Computed values

| compound | space group | functional | result |
|---|---|---|---|
| Al2Si2O7 | C2/m | vdW-DF-cx | unit cell volume (Z = 2) 218.8 Å³ |
| BaPd3Ge | Imma | DFT-r2SCAN | unit cell volume (20 atoms) 435.8 Å³ |
| Mg3MnFe4Mo4O16 | C2/m | r2SCAN+U | unit-cell volume (Z = 2) 633.4 Å³; volume per atom 11.31 Å³ |
| La4ZrN4 | R-3m | DFT-r2SCAN | cell volume V (hexagonal axes, 27 atoms) 513.5 Å³ |
| CsI2 | C2/m | DFT (LDA) | unit cell volume 569.3 Å³; number of atoms in the cell 12 |
| Na2Mn3O7 | P-1 | DFT-r2SCAN | volume of the conventional unit cell 271.2 Å³; number of atoms in the cell 24; volume per atom 11.30 Å³ |
| ZrMo2GaC2 | P6_3/mmc | DFT-r2SCAN | volume of the conventional unit cell 156.4 Å³; number of formula units Z 2 |
| ScRh3B2 | P6/mmm | DFT-PBEsol | conventional cell volume (6 atoms) 74.22 Å³ |
| Dy2Ga7Ge5 | P1 | DFT-r2SCAN | cell volume V 314.0 Å³; number of atoms in the cell 14; volume per atom 22.43 Å³ |
| ordered Cd0.25Zn0.75S0.25Se0.75 | P3m1 | DFT-PBEsol | unit-cell volume 183.1 Å³; number of atoms in the cell 8 |
| La4FeSb2S10 | Pbcm | BLYP | cell volume 1665 Å³; number of formula units Z 4 |
| MgGa2S3Te | P1 | rMS-RPBEl | unit cell volume (Z = 1) 180.6 Å³ |
| monoclinic copper(II) fluoride | - | DFT-PBEsol | volume of the conventional unit cell (6 atoms) 68.82 Å³ |
| YScGa2O6 | P21/c | MACE-MPA-0 (machine-learned potential) | cell volume V 243.3 Å³; number of formula units Z 2 |
| orthorhombic MgSiN2 | Pna21 | LAK | cell volume V (16 atoms) 169.8 Å³ |
| Sr2TiNbO6 | P4/mmm | MACE-MPA-0 (machine-learned potential) | cell volume V 129.9 Å³; number of atoms in the cell 10 |
| RuNi2Pt2Pd | P4/mmm | DFT-PBEsol | cell volume (6 atoms) 79.07 Å³ |
| PbZn4SSe4 | I-4m2 | PET-OMat-S (machine-learned potential) | cell volume (Z = 2) 512.1 Å³; volume per atom 25.60 Å³ |
| LiMg2Ir3 | P-62m | DFT-r2SCAN | unit cell volume (Z = 1) 85.98 Å³ |
| aluminum titanate | Cmc2_1 | DFT-PBEsol | cell volume 327.3 Å³; number of formula units Z 4 |
| Pd2AuCu3 | P4/mmm | EAM (force field) | volume of the conventional unit cell 83.21 Å³; number of atoms in the cell 6 |
| L12 TiPt3 | Pm-3m | r2SCAN+rVV10 | volume of the unit cell (Z = 1) 60.02 Å³ |
| Li2Ca2La2Te5 | Imm2 | DFT-PBE | volume of the unit cell (22 atoms) 668.1 Å³ |
| BaZnPbGa2 | Imm2 | DFT-r2SCAN | cell volume (10 atoms) 251.1 Å³ |
| Sc2NiSi | Amm2 | DFT-r2SCAN | volume of the unit cell (Z = 2) 139.5 Å³ |
| La3Ir2Ga3 | C2/m | DFT-r2SCAN | unit cell volume 384.0 Å³; number of atoms in the cell 16 |
| Ti7Ge | Pm-3 | MACE-MPA-0 (machine-learned potential) | unit cell volume 130.5 Å³; number of formula units Z 1; volume per atom 16.31 Å³ |
| W3Ag | Cmmm | WC | cell volume (8 atoms) 128.9 Å³; volume per atom 16.11 Å³ |
| Mn2CdSi | P4/mmm | DFT-PBEsol | conventional cell volume 53.47 Å³; number of formula units Z 1; volume per atom 13.37 Å³ |
| Nb2HfCN2 | I4/mmm | DFT-PBEsol | volume of the conventional unit cell (Z = 2) 132.2 Å³ |
| AuFeOS | R3m | rev-vdW-DF2 | volume of the conventional unit cell (hexagonal axes) 176.8 Å³; number of atoms in the cell 12 |
| strontium metasilicate | P2_12_12_1 | SevenNet-0+D3(BJ) (machine-learned potential) | conventional cell volume 286.2 Å³; number of atoms in the cell 20 |